Computed values

- Al2PN (P4/mmm, no. 123): r2SCAN+rVV10 volume of the unit cell (Z = 1) 49.31 Å³
- Bi2RuScO6 (P4/mmm, no. 123): MACE-MPA-0 (machine-learned potential) cell volume V (Z = 1) 131.5 Å³
- LaO2 (C2/m): PET-OMat-S (machine-learned potential) cell volume 188.3 Å³, number of formula units Z 4, volume per atom 15.69 Å³
- Mg3Si9B36C (R3m, no. 160): DFT (r2SCAN) cell volume V (hexagonal axes) 1504 Å³, number of atoms in the cell 147
- Dy2CuAl3 (R-3m, no. 166): DFT (r2SCAN) unit cell volume (hexagonal axes) 342.7 Å³, number of atoms in the cell 18, volume per atom 19.04 Å³
- Al6CuNi5 (Immm, no. 71): EAM (force field) cell volume V 393.1 Å³, number of formula units Z 2
- Y3LuZn4P4O4 (Pm, no. 6): DFT (r2SCAN) unit cell volume (16 atoms) 260.2 Å³, volume per atom 16.26 Å³
- KAuHfTe3 (P2_1/m, no. 11): DFT (r2SCAN) conventional cell volume (12 atoms) 370.1 Å³
- NaBBr4 (Cmcm): DFT (PBEsol) unit cell volume (Z = 4) 726.0 Å³
- Ru4CuAl5 (P4/m, no. 83): DFT (r2SCAN) volume of the conventional unit cell (Z = 1) 132.3 Å³
- RbAgSeTe2 (C2/c): r2SCAN+SOC unit cell volume (Z = 4) 665.6 Å³
- MgFeF6 (R-3, no. 148): DFT (PBEsol) (remark: doubtful: two programs disagree under PBEsol) unit cell volume (hexagonal axes) 304.7 Å³, number of formula units Z 3, volume per atom 12.69 Å³
- Sr5InGa5 (P-6m2, no. 187): DFT (r2SCAN) unit cell volume 308.0 Å³, number of formula units Z 1
- Na2LiGaF6 (Fm-3m): hybrid DFT (HSE06) unit cell volume (Z = 4) 458.9 Å³
- LuScMn12P7 (Pm, no. 6): DFT (PBE) unit-cell volume 261.9 Å³, number of atoms in the cell 21, volume per atom 12.47 Å³
- Ca3Ti2Ir2O12 (Pm, no. 6): r2SCAN+rVV10 cell volume V 218.7 Å³, number of formula units Z 1, volume per atom 11.51 Å³
- Ba2FeNbO6 (I4/mmm, no. 139): RPBE unit cell volume (Z = 2) 282.5 Å³
- corundum-type Lu2S3: PBE0 unit cell volume (hexagonal axes, 30 atoms) 717.9 Å³, volume per atom 23.93 Å³
- Ba4PbO5 (I4, no. 79): SCAN+rVV10 volume of the unit cell (Z = 2) 406.3 Å³
- Cu2MoCl6 (R-3, no. 148): r2SCAN+D3(BJ) cell volume (hexagonal axes, 27 atoms) 578.9 Å³
- Pd5Pt3Si4 (I-42m): DFT (PBEsol) unit cell volume (24 atoms) 363.4 Å³
- Al5P3As2 (R3m, no. 160): DFT (r2SCAN) cell volume V (hexagonal axes) 642.2 Å³, number of formula units Z 3
- Ni6InTe2 (I4mm, no. 107): DFT (LDA) unit cell volume 257.9 Å³, number of atoms in the cell 18
- PbAl2ZrO6 (R32, no. 155): DFT (LDA) cell volume (hexagonal axes) 303.6 Å³, number of formula units Z 3